Task: estimate the r²SCAN result for Nb2PdSe5 (space group C2/m, no. 12).
Answer: computed energy band gap 0.0 eV
When it is measured, the band gap is 0 eV (a metal, no gap).

Q: What does HSE06 give for Pb2HfTiO6 (space group R3m, no. 160)?
A: The computed minimum direct band gap is 3.94 eV, the computed band-gap energy (incl. SOC) is 3.68 eV and the crystallographic density Dx is 9.19 g/cc.

Q: What does r²SCAN give for SrCd(SeO3)2 (space group P2_1/c, no. 14)?
A: The heat of formation is -1.6 eV atom⁻¹.

Q: What does r²SCAN give for ZrWB4 (space group P6/mmm, no. 191)?
A: The G is 194.2 GPa and the E is 476 GPa.